Simulation summary

When tetragonal Ba2 O6 Sn1 Ti1 [P4/mmm, No. 123] is calculated with rigid-ion Morse (force field), the unit cell volume is 134.4 Å³ and the number of atoms in the cell is 10.

We ran DFT-PBEsol on BeCdZn2S4 [I-42m] and found that its volume of the unit cell (16 atoms) is 302.6 Å³.

When orthorhombic Ag1 Ca1 F5 Sr1 [Pnma, No. 62] is calculated with DFT (r2SCAN), the volume of the conventional unit cell (Z = 4) is 456.3 Å³.

We ran DFT-PBEsol on LiOsCl6 [P-1] and found that its volume of the unit cell is 173.4 Å³, its number of atoms in the cell is 8 and its volume per atom is 21.67 Å³.

When BaHfP2O8 [P-3m1] is calculated with DFT-PBEsol, the unit cell volume is 177.4 Å³ and the number of formula units Z is 1.

When orthorhombic Ge1 Sn1 [Amm2, No. 38] is calculated with PET-OMAD-S (machine-learned potential), the conventional cell volume is 363.2 Å³ and the number of formula units Z is 8.

When AgNiP [F-43m] is calculated with LAK, the unit cell volume is 190.6 Å³ and the number of atoms in the cell is 12.

We ran DFT-PBE on tetragonal Co1 Fe1 Ni3 Pt3 [P-4m2, No. 115] and found that its conventional cell volume (8 atoms) is 104.0 Å³.

We ran r2SCAN+rVV10 on PbI2 [P63mc] and found that its volume of the unit cell is 508.6 Å³ and its number of formula units Z is 4.

When Ni3RhIr [P-1] is calculated with DFT (r2SCAN), the cell volume is 121.5 Å³, the number of formula units Z is 2 and the volume per atom is 12.15 Å³.

We ran DFT-PBEsol on C49 TiSi2 [Cmcm] and found that its volume of the unit cell (Z = 4) is 166.8 Å³.

We ran r2SCAN+rVV10 on Pb3TiO5 [P1] and found that its cell volume V (9 atoms) is 156.6 Å³.